First-principles data

| Crystal | Symmetry | Theory | Average frequency-normalised phonon broadening at 300 K at the HSE06 level [%] |
|---|---|---|---|
| Ba3Mn2O8 | R-3m | Boltzmann equation in the hybrid HSE06 | 8.8 |